Calculated properties

Crystal & Symmetry & Functional & Result \\
\hline
TlGeBr3 & Pnma & r²SCAN+rVV10 & minimum Ge–Br interatomic distance 2.56 Å; minimum Tl–Br interatomic distance 3.38 Å \\
scandium oxide (Sc4O) & Cmce, no. 64 & r²SCAN & minimum Sc–O interatomic distance 2.23 Å \\